Calculations on Cs2H2SSe (P-1, no. 2) with r²SCAN+D4 yield a unit cell volume (Z = 2) of 385.5 Å³ and a volume per atom of 32.12 Å³. Calculations on PbSb2O6-type manganese antimonate with rMS-RPBEl yield a unit cell volume (Z = 1) of 114.0 Å³ and a volume per atom of 12.67 Å³. Calculations on CoNi2Al3 (P2/m) with PET-OMat-S (machine-learned potential) yield a volume of the conventional unit cell of 142.9 Å³ and a number of atoms in the cell of 12. Calculations on NPY10 (P2/m, no. 10) with PET-OMat-S (machine-learned potential) yield a unit cell volume (Z = 1) of 344.6 Å³ and a volume per atom of 28.72 Å³. Calculations on Hg5STe4 (R3m) with Stillinger-Weber (force field) yield a unit-cell volume (hexagonal axes) of 952.4 Å³ and a number of atoms in the cell of 30. With Tersoff (force field), we obtain for wurtzite beryllium oxide a cell volume V (4 atoms) of 29.66 Å³. Calculations on dhcp aluminum with EAM (force field) yield a unit cell volume of 66.46 Å³ and a number of atoms in the cell of 4. With DFT (PBEsol), we obtain for O5TaW (Amm2, no. 38) a cell volume V of 189.2 Å³, a number of formula units Z of 2 and a volume per atom of 13.51 Å³. With hybrid DFT (HSE06), we obtain for LiAlSiO4 (Pc) a volume of the unit cell (14 atoms) of 162.0 Å³ and a volume per atom of 11.57 Å³. Calculations on Na2AlGaS4 (I-4) with hybrid DFT (HSE06) yield a volume of the conventional unit cell of 365.5 Å³ and a number of formula units Z of 2. With PET-OMat-S+D3(BJ) (machine-learned potential), we obtain for MgO2Zn (R-3m, no. 166) a unit cell volume (hexagonal axes) of 115.7 Å³ and a number of formula units Z of 3. Calculations on AlBa2Zn (Imm2, no. 44) with PET-OMat-S (machine-learned potential) yield a cell volume of 266.1 Å³ and a number of formula units Z of 2. With hybrid DFT (HSE06), we obtain for AsGePZn (R3m, no. 160) a cell volume (hexagonal axes, Z = 3) of 259.9 Å³. Calculations on Hf2N10Zr7 (R-3m, no. 166) with DFT (r2SCAN) yield a unit cell volume (hexagonal axes, Z = 3) of 690.8 Å³ and a volume per atom of 12.12 Å³. With r²SCAN+SOC, we obtain for GaIn3P3Sb (Pmm2, no. 25) a unit cell volume of 210.1 Å³ and a number of atoms in the cell of 8. Calculations on Cl6Rb3Ti (C2/c, no. 15) with r²SCAN+U+rVV10 yield a unit cell volume of 2306 Å³ and a number of atoms in the cell of 80. With DFT (PBE), we obtain for rock-salt MnO (Fm-3m) (remark: not the ground state) a unit cell volume of 88.06 Å³ and a number of formula units Z of 4. Calculations on Ga2O3Sn2 (P2/m, no. 10) with r²SCAN+rVV10 yield a conventional cell volume of 229.7 Å³ and a number of atoms in the cell of 14. Calculations on CuGeOP (R3m, no. 160) with SevenNet-0 (machine-learned potential) yield a conventional cell volume (hexagonal axes) of 185.5 Å³, a number of atoms in the cell of 12 and a volume per atom of 15.46 Å³. Calculations on As3B4Sb (Cm, no. 8) with AM05 yield a volume of the unit cell (Z = 2) of 238.6 Å³. With DFT (PBEsol), we obtain for Al6Y2Zr (P6/mmm, no. 191) a volume of the conventional unit cell (Z = 1) of 174.6 Å³. With hybrid DFT (HSE06), we obtain for Hg2MgSeTe2 (Cm, no. 8) a unit cell volume (12 atoms) of 391.2 Å³. With GFN1-xTB (tight binding), we obtain for AlGa2InP4 (Cm, no. 8) a cell volume V (16 atoms) of 366.6 Å³ and a volume per atom of 22.91 Å³. Calculations on LaYSc2Cu4O8 (C2/m) with DFT (PBEsol) (remark: doubtful: it relaxed to a cell whose proportions differ from the given one's by over 8%) yield a volume of the conventional unit cell of 464.1 Å³, a number of formula units Z of 2 and a volume per atom of 14.50 Å³. With SevenNet-0 (machine-learned potential), we obtain for L21 GaMnNi2 a cell volume (Z = 4) of 194.5 Å³. With DFT (r2SCAN), we obtain for As2CsGdRu4Si2 (P4/mmm, no. 123) a unit cell volume (Z = 1) of 207.6 Å³ and a volume per atom of 20.76 Å³. With SevenNet-l3i5 (machine-learned potential), we obtain for HgGaSbTe (R3m) a conventional cell volume (hexagonal axes) of 398.2 Å³ and a number of atoms in the cell of 12. With DFT (PBEsol), we obtain for C2Hf4SSi (P-6m2, no. 187) a unit cell volume of 118.7 Å³ and a number of atoms in the cell of 8. With DFT (PBEsol), we obtain for PuIr3B2 (P6/mmm) a unit cell volume of 79.07 Å³ and a number of atoms in the cell of 6. Calculations on Br3Cs2Tl (Immm, no. 71) with DFT (PBEsol) yield a unit-cell volume (12 atoms) of 509.7 Å³. Calculations on Nb2CCl2 (R-3m) with r²SCAN+D3 yield a volume of the conventional unit cell (hexagonal axes, 15 atoms) of 250.2 Å³. Calculations on CaLa2O4 (Fd-3m, no. 227) with DFT (PBEsol) yield a cell volume of 1020 Å³ and a number of formula units Z of 8.